| crystal | symmetry | functional | result |
|---|---|---|---|
| A-type Y2O3 | P-3m1 | MACE-MPA-0 (machine-learned potential) | volume of the unit cell 69.31 Å³; number of atoms in the cell 5 |
| Fr3AmF8 | I4/mmm | r2SCAN | volume of the unit cell (24 atoms) 553.2 Å³; volume per atom 23.05 Å³ |
| Sc2MoO6 | P321 | r2SCAN+rVV10 | volume of the unit cell 311.3 Å³; number of atoms in the cell 27 |
| BaPt3Ag2 | P6/mmm | HSE06 | volume of the unit cell (6 atoms) 121.7 Å³ |
| InAl3N4 | Cm | PBE+D3(BJ) | volume of the unit cell (16 atoms) 187.1 Å³ |
| Cs2RbCr3Se6 | Cm | r2SCAN | volume of the unit cell 622.8 Å³; number of formula units Z 2 |
| LiSbS2 | R-3m | r2SCAN | volume of the unit cell (hexagonal axes) 245.3 Å³; number of atoms in the cell 12 |
| CsCu2NbTe4 | C2 | r2SCAN+rVV10 | volume of the unit cell (Z = 4) 1017 Å³ |